DFT results

CuNiF7 (Imma) was studied in r²SCAN, where its unit cell volume (36 atoms) equals 428.4 Å³ and its volume per atom equals 11.90 Å³.
Ge1 Li1 Zn1 (P-6m2) was studied in r²SCAN, where its unit cell volume equals 144.5 Å³ and its number of atoms in the cell equals 9.
Within PET-OMat-S (machine-learned potential), In3GaN3As (P3m1) is found to have a unit cell volume of 141.5 Å³ and a number of atoms in the cell of 8.
ordered GaAs0.5Sb0.5 (Cm) was studied in PET-OMat-S (machine-learned potential), where its volume of the unit cell (8 atoms) equals 175.1 Å³.
Within PET-MAD-S 1.6 (machine-learned potential), Hf1 N3 Ti2 (P-3m1) is found to have a volume of the unit cell of 61.71 Å³ and a number of atoms in the cell of 6.
H6 Rb3 Rh1 (Fm-3m) was studied in HSEsol, where its volume of the conventional unit cell equals 636.3 Å³ and its number of formula units Z equals 4.
Within r²SCAN+D3(BJ), O8 Ti1 Zr3 (Pm-3m) is found to have a unit cell volume of 125.7 Å³ and a number of formula units Z of 1.
Ag1 Rb1 Se1 Te2 (C2/c) was studied in r²SCAN, where its volume of the conventional unit cell (20 atoms) equals 666.9 Å³.
Within GGA-PBEsol, Hf1 N4 V1 Zr2 (Cmmm) is found to have a unit cell volume of 176.3 Å³, a number of atoms in the cell of 16 and a volume per atom of 11.02 Å³.
BaMg2PdPt (I4mm) was studied in LDA, where its cell volume V equals 216.1 Å³ and its number of atoms in the cell equals 10.
Within r²SCAN, Y2CTe (P63/mmc) is found to have a unit cell volume of 179.6 Å³ and a number of formula units Z of 2.
Ru3RhN (Pm-3m) was studied in PET-OMat-S (machine-learned potential), where its conventional cell volume (5 atoms) equals 63.48 Å³ and its volume per atom equals 12.70 Å³.